Calculated properties

Task: estimate the r²SCAN result for CrFe2Pd8 (space group C2/m).
Answer: plasma frequency 3.55 eV, rms Fermi velocity 3.69 ×10⁵ m/s, resistivity times mean free path 18.8 ×10⁻¹⁶ Ω m², lowest plasma frequency 3.17 eV, highest plasma frequency 4.01 eV and resistivity times mean free path along best axis 15.4 ×10⁻¹⁶ Ω m²

Task: estimate the r²SCAN result for Sc4PtGaO (space group Cmcm).
Answer: plasma frequency 2.28 eV, rms Fermi velocity 2.56 ×10⁵ m/s, resistivity times mean free path 27.6 ×10⁻¹⁶ Ω m², lowest plasma frequency 1.06 eV, highest plasma frequency 2.73 eV and resistivity times mean free path along best axis 19.4 ×10⁻¹⁶ Ω m²

Q: What does r²SCAN give for Sc6Mg5Ga (space group Cmmm)?
A: The plasma frequency is 3.03 eV, the rms Fermi velocity is 2.92 ×10⁵ m/s, the resistivity times mean free path is 17.3 ×10⁻¹⁶ Ω m², the lowest plasma frequency is 2.71 eV, the highest plasma frequency is 3.34 eV and the resistivity times mean free path along best axis is 14.3 ×10⁻¹⁶ Ω m².

Q: What does r²SCAN give for Co2CuSi2 (space group P4/mbm)?
A: The plasma frequency is 3.49 eV, the rms Fermi velocity is 4.68 ×10⁵ m/s, the resistivity times mean free path is 20.0 ×10⁻¹⁶ Ω m², the lowest plasma frequency is 3.34 eV, the highest plasma frequency is 3.77 eV and the resistivity times mean free path along best axis is 16.5 ×10⁻¹⁶ Ω m².

Task: estimate the r²SCAN result for Ta6NbCo6 (space group R-3m).
Answer: plasma frequency 2.65 eV, rms Fermi velocity 2.02 ×10⁵ m/s, resistivity times mean free path 15.2 ×10⁻¹⁶ Ω m², lowest plasma frequency 2.30 eV, highest plasma frequency 2.81 eV and resistivity times mean free path along best axis 13.8 ×10⁻¹⁶ Ω m²

Q: What does r²SCAN give for La3Ni2Rh7 (space group R-3m)?
A: The plasma frequency is 3.02 eV, the rms Fermi velocity is 2.82 ×10⁵ m/s, the resistivity times mean free path is 16.5 ×10⁻¹⁶ Ω m², the lowest plasma frequency is 2.48 eV, the highest plasma frequency is 3.25 eV and the resistivity times mean free path along best axis is 14.8 ×10⁻¹⁶ Ω m².

Task: estimate the r2SCAN+rVV10 result for SbSe2 (space group R-3m).
Answer: plasma frequency 3.28 eV, rms Fermi velocity 4.22 ×10⁵ m/s, resistivity times mean free path 21.3 ×10⁻¹⁶ Ω m², lowest plasma frequency 1.85 eV, highest plasma frequency 3.80 eV and resistivity times mean free path along best axis 16.3 ×10⁻¹⁶ Ω m²

Task: estimate the r²SCAN result for Ba3Pd2Ag (space group R-3c).
Answer: plasma frequency 3.18 eV, rms Fermi velocity 4.63 ×10⁵ m/s, resistivity times mean free path 24.3 ×10⁻¹⁶ Ω m², lowest plasma frequency 2.18 eV, highest plasma frequency 4.56 eV and resistivity times mean free path along best axis 12.4 ×10⁻¹⁶ Ω m²

Task: estimate the r²SCAN result for YCoNi (space group Imma).
Answer: plasma frequency 2.27 eV, rms Fermi velocity 2.11 ×10⁵ m/s, resistivity times mean free path 21.7 ×10⁻¹⁶ Ω m², lowest plasma frequency 2.16 eV, highest plasma frequency 2.34 eV and resistivity times mean free path along best axis 21.3 ×10⁻¹⁶ Ω m²

Q: What does r²SCAN give for YbCrMnP2 (space group I-4m2)?
A: The plasma frequency is 2.04 eV, the rms Fermi velocity is 1.93 ×10⁵ m/s, the resistivity times mean free path is 25.8 ×10⁻¹⁶ Ω m², the lowest plasma frequency is 2.01 eV, the highest plasma frequency is 2.11 eV and the resistivity times mean free path along best axis is 25.1 ×10⁻¹⁶ Ω m².

Q: What does r²SCAN give for MnNiIrGa (space group I-4m2)?
A: The plasma frequency is 2.88 eV, the rms Fermi velocity is 4.68 ×10⁵ m/s, the resistivity times mean free path is 29.6 ×10⁻¹⁶ Ω m², the lowest plasma frequency is 2.50 eV, the highest plasma frequency is 3.53 eV and the resistivity times mean free path along best axis is 22.2 ×10⁻¹⁶ Ω m².

Q: What does r²SCAN give for ThZn4Ga3 (space group P4/mmm)?
A: The plasma frequency is 4.73 eV, the rms Fermi velocity is 8.53 ×10⁵ m/s, the resistivity times mean free path is 20.5 ×10⁻¹⁶ Ω m², the lowest plasma frequency is 3.28 eV, the highest plasma frequency is 5.31 eV and the resistivity times mean free path along best axis is 17.1 ×10⁻¹⁶ Ω m².

Q: What does r²SCAN give for Ba2AuIn7 (space group P4mm)?
A: The plasma frequency is 4.32 eV, the rms Fermi velocity is 7.62 ×10⁵ m/s, the resistivity times mean free path is 21.2 ×10⁻¹⁶ Ω m², the lowest plasma frequency is 3.08 eV, the highest plasma frequency is 4.83 eV and the resistivity times mean free path along best axis is 17.0 ×10⁻¹⁶ Ω m².

Task: estimate the r²SCAN result for Ba4InGe3 (space group Pmm2).
Answer: plasma frequency 1.84 eV, rms Fermi velocity 3.54 ×10⁵ m/s, resistivity times mean free path 61.4 ×10⁻¹⁶ Ω m², lowest plasma frequency 0.48 eV, highest plasma frequency 2.42 eV and resistivity times mean free path along best axis 39.6 ×10⁻¹⁶ Ω m²

Task: estimate the r²SCAN result for MgGa6Al3 (space group P2_1/m).
Answer: plasma frequency 7.81 eV, rms Fermi velocity 10.5 ×10⁵ m/s, resistivity times mean free path 9.07 ×10⁻¹⁶ Ω m², lowest plasma frequency 7.36 eV, highest plasma frequency 8.21 eV and resistivity times mean free path along best axis 8.18 ×10⁻¹⁶ Ω m²

Q: What does r²SCAN give for Ba2Pt6GaSb (space group C2/m)?
A: The plasma frequency is 3.29 eV, the rms Fermi velocity is 5.64 ×10⁵ m/s, the resistivity times mean free path is 27.1 ×10⁻¹⁶ Ω m², the lowest plasma frequency is 2.10 eV, the highest plasma frequency is 3.89 eV and the resistivity times mean free path along best axis is 20.1 ×10⁻¹⁶ Ω m².